BaLaCoNbO6 [P1] / HSE06 hybrid DFT / theoretical bandgap 3.70 eV